Calculations on ZnH2Se2O8 [P21/c] with r2SCAN meta-GGA yield a highest phonon frequency of 3160 cm-1, a highest longitudinal phonon frequency at gamma of 3160 cm-1, a mean phonon frequency of 584 cm-1, a Debye temperature of the mean phonon frequency of 1121 K, a widest phonon gap of 1743 cm-1 and a zero point energy of 108.7 meV/atom.

With r2SCAN+rVV10, we obtain for C₂H₅Li₂NO₆S [Pna2₁, no. 33] a highest phonon frequency of 3393 cm-1, a highest longitudinal phonon frequency at gamma of 3393 cm-1, a mean phonon frequency of 931 cm-1, a Debye temperature of the mean phonon frequency of 1787 K, a widest phonon gap of 1345 cm-1 and a zero point energy of 173.2 meV/atom.

Calculations on MnSc2Se4 [Fd-3m] with r2SCAN meta-GGA yield a highest phonon frequency of 301 cm-1, a mean phonon frequency of 159 cm-1, a Debye temperature of the mean phonon frequency of 305 K, a widest phonon gap of 7 cm-1, a zero point energy of 29.5 meV/atom and an isochoric specific heat at 298 K of 0.358 J/(g K).

With r2SCAN meta-GGA, we obtain for NaCd₂Zn₂P₃ [R-3m, no. 166] a highest phonon frequency of 350 cm-1, a highest longitudinal phonon frequency at gamma of 350 cm-1, a mean phonon frequency of 169 cm-1, a Debye temperature of the mean phonon frequency of 325 K, a widest phonon gap of 12 cm-1 and a zero point energy of 31.5 meV/atom.

Calculations on AuInS2 [R-3m] with r2SCAN meta-GGA yield a highest phonon frequency of 419 cm-1, a mean phonon frequency of 185 cm-1, a Debye temperature of the mean phonon frequency of 356 K, a widest phonon gap of 83 cm-1, a zero point energy of 34.5 meV/atom and an isochoric specific heat at 298 K of 0.243 J/(g K).

With r2SCAN+U, we obtain for Sr₂CoPtO₆ [P-1, no. 2] (remark: has imaginary modes; may be too low, without LO-TO splitting) a highest phonon frequency of 714 cm-1.

Calculations on YF3 [Cmcm] with r2SCAN meta-GGA yield a highest phonon frequency of 506 cm-1, a highest longitudinal phonon frequency at gamma of 506 cm-1, a mean phonon frequency of 278 cm-1, a Debye temperature of the mean phonon frequency of 533 K, a widest phonon gap of 9 cm-1 and a zero point energy of 51.7 meV/atom.

With r2SCAN meta-GGA, we obtain for Co₅Al₄Si [P4/mmm, no. 123] a highest phonon frequency of 422 cm-1, a mean phonon frequency of 279 cm-1, a Debye temperature of the mean phonon frequency of 534 K, a widest phonon gap of 0 cm-1, a zero point energy of 51.8 meV/atom and an isochoric specific heat at 298 K of 0.495 J/(g K).